DFT results

compound	symmetry	case	functional	remark	result
ZrN deposited on InP(110)	-	-	r2SCAN with HSE06 band edges	this method failed a lab check: a barrier's change between two contacts on one III–V crystal; this method failed a lab check: a barrier's change between two nitrides or other such compounds on Si or Ge	electron Schottky barrier 0.270 eV; hole Schottky barrier 1.07 eV
Ba2SnO4(001) deposited on BaB2Se6(001)	-	-	r2SCAN+rVV10	-	work of separation 0.31 J m⁻²; minimum interfacial distance 3.14 Å; interface dipole potential -0.56 eV
C1 Cl2 N2 Sr2	C2/m, no. 12	Li dopant on a Sr site	HSE06	further charges may be stable	acceptor ionization energy (0/-) 0.69 eV; (0/-) charge transition level below the CBM 4.77 eV
Ge1 Ir1 Pt1 Si1	Pm, no. 6	(010) plane strained biaxially by +0.75%	PET-OMAD-S (machine-learned potential)	-	cell volume per atom 15.2 Å³/atom
strontium zirconium nitride SrZrN2	R-3m, no. 166	-	r²SCAN	-	Zr 4d PDOS per atom integrated over occupied states 2.0; normalized first moment of the occupied Zr 4d projected density of states about the VBM -2.58 eV; N 2p PDOS per atom integrated over occupied states 4.4; normalized first moment of the occupied N 2p projected density of states about the VBM -1.99 eV
Bi3InSn2Se8	C2/m	-	r2SCAN+rVV10 and r2SCAN	-	valence-band Fröhlich constant 0.916; h⁺ polaron binding energy 18 meV; hole polaron effective mass 0.62 m0; average LO phonon energy 19 meV
SrAuInGa2	Imm2	-	r²SCAN	-	electric field gradient Vzz at Sr 4.11 ×10²¹ V/m²; EFG asymmetry (Sr) 0.05; absolute value of the nuclear quadrupole coupling constant of strontium 30.3 MHz; max. NQR freq. (Sr) 5.06 MHz; electric field gradient Vzz at In -8.94 ×10²¹ V/m²; EFG asymmetry (In) 0.10
A15 V3Ga	Pm-3n, no. 223	-	r²SCAN	-	reflectance dip wavelength 670 nm; reflectance at the dip minimum 54 %
yttrium ruthenium iridium germanide YRuIrGe2	I-4m2, no. 119	-	r²SCAN	-	ε2^inter(3 eV) 11; ε2^inter(5 eV) 9.3
Cu1 La3 Se7 Si1	P63, no. 173	for T = 300 K	r2SCAN+rVV10	-	phononic part of the thermal conductivity 1.9 W/(m K); lattice thermal conductivity κ_pure of isotopically pure material 1.9 W/(m K); κph with boundary scattering for 100 nm grains 1.3 W/(m K); lattice heat diffusivity 1.2 mm²/s; volumetric specific heat at constant volume 1.55 MJ/(m³ K); heat-capacity-weighted anharmonic linewidth-to-frequency ratio in percent 1.4
intermetallic TiMo4Cr	C2/m, no. 12	-	r²SCAN	-	C44 83.1 GPa; C55 90.9 GPa; C66 127 GPa; C15 -12.8 GPa; C25 -15.9 GPa; C35 32.1 GPa
intermetallic Sc2AuAl	P4/mmm, no. 123	-	r²SCAN	-	real part of the dielectric function at 633 nm -3.4; ε″(633 nm) 19
LaCu2GaP	I4mm	-	r²SCAN	-	product of resistivity and electron mean free path along the least favourable axis 28.5 ×10⁻¹⁶ Ω m²
C11H14OS	P-1, no. 2	-	r2SCAN+rVV10	-	CBM effective mass 6.40 m0
yttrium palladium phosphide Y3Pd7P4	C2/m, no. 12	-	r²SCAN	-	N(EF) 0.56 per eV per atom
Ag2 Al2 Se1 Te3	C2, no. 5	-	r2SCAN+rVV10	without LO-TO splitting	maximum zone-center phonon frequency (no LO-TO splitting) 343 cm^-1
Sc2InN	P63/mmc	-	r²SCAN	-	bulk modulus K 108 GPa
Br1 C5 Cl3 O1 S1	P21/c, no. 14	-	rVV10	-	CBM effective mass 3.83 m0
barium indium gallium oxide Ba3InGa2O8	C2/m, no. 12	-	r²SCAN	-	calculated band gap 1.23 eV
B3 Cd4 Gd1 O10	Cm, no. 8	-	r²SCAN	-	CBM effective mass 0.41 m0
lutetium selenide Lu3Se4	I4/mmm, no. 139	-	r2SCAN+rVV10	-	density ρ 8.17 g/cm3; formation energy ΔEcp relative to the most competing phases 43 meV per atom; cohesive energy of the solid 5.52 eV/atom; DOS at EF 0.23 per eV per atom
C4H9CuNO3	P21/c	-	r2SCAN+rVV10	-	Weiss temperature -113 K
tantalum oxide TaO2	Pbca, no. 61	for T = 600 K	r²SCAN	-	median mean free path of heat-carrying phonons 23 nm; median group speed of heat-conducting phonon modes 2.7 km s⁻¹; τ_median of heat-conducting phonons 7.3 ps
C30H20Cl2	P-1, no. 2	-	r2SCAN+rVV10	-	hole effective mass along a direction 22° from [10−1] 1.9 m0; hole effective mass along a direction 7° from [01−1] 4.6 m0
barium rhodium tin arsenide Ba2Rh6SnAs	R-3, no. 148	-	r²SCAN	-	C15 2.9 GPa
intermetallic Na6Au2Ga	R-3m, no. 166	-	r²SCAN	-	N(EF) 0.43 per eV per atom
potassium copper tantalum selenide KCu2TaSe4	Ama2, no. 40	-	r2SCAN+rVV10 and r2SCAN	-	C44 9.7 GPa; C55 9.5 GPa; C66 7.5 GPa
La6AsP4	Cmcm	-	r2SCAN+rVV10	-	electric field gradient Vzz at As 6.16 ×10²¹ V/m²; EFG asymmetry (As) 0.66; absolute value of the nuclear quadrupole coupling constant of arsenic 46.3 MHz; max. NQR freq. (As) 24.8 MHz
AlGa3N2As2	R3m	-	LDA	-	cell volume per atom 16.4 Å³/atom
K3Cu2HgF9	P-3m1	-	HSE06	-	magnitude of the largest Cu magnetic moment within atomic spheres 0.85 Bohr magnetons
La4CuO7	C2/m	(20-1) surface	r²SCAN	-	γ_surf 0.74 J m⁻²
amorphous aluminum silicon oxynitride (Si/(Al+Si) = 0.23, N/(N+O) = 0.5)	-	-	r2SCAN+rVV10	a learned potential made the glass	density ρ 3.12 g/cm3